r2SCAN meta-GGA run on Mn2Co2NiIrAl2 [P-4m2] finished: electrons per atom (filled shells, Mn 3d) = 5.7, band centre from the Fermi level (filled shells, Mn 3d) = -2.37 eV, electrons per atom (filled shells, Co 3d) = 7.9, band centre from the Fermi level (filled shells, Co 3d) = -1.77 eV, electrons per atom (filled shells, Ni 3d) = 8.8, band centre from the Fermi level (filled shells, Ni 3d) = -2.35 eV
r2SCAN meta-GGA run on Zr5ZnSn1.5Sb1.5 [P63/mcm], disordered solid solution finished: mixing energy = -10.2 meV/atom, interaction parameter = -0.122 eV per shared site, density = 7.70 g/cm³, volume above Vegard's law = -0.1 %
r2SCAN+rVV10 with HSE06 band edges run on antifluorite K2S(111) with a trigonal MgO2H2(0001) overlayer finished: valence offset (film less substrate) = -1.70 eV, conduction offset (film less substrate) = 1.49 eV
r2SCAN+rVV10 run on tetragonal Pb5MoNb2Te2 [P4/mmm] finished: shear modulus = 19 GPa, Young's modulus = 50 GPa